Computed values

Task: estimate the optB88-vdW result for cubic lead hafnate (No. 221).
Answer: cell volume 70.68 Å³ and number of atoms in the cell 5

Task: estimate the r2SCAN result for Y₄P₃Bi (No. 221).
Answer: unit-cell volume 201.0 Å³, number of formula units Z 1 and volume per atom 25.13 Å³

Q: What does HSEsol give for AlMg₁₅Te₈Se₈ (No. 8)?
A: The cell volume V (Z = 4) is 3738 Å³.

Q: What does rev-vdW-DF2 give for sodium hydrogen sulfide (No. 67) (remark: doubtful: it relaxed to a cell whose proportions differ from the given one's by over 8%)?
A: The unit-cell volume (12 atoms) is 228.0 Å³.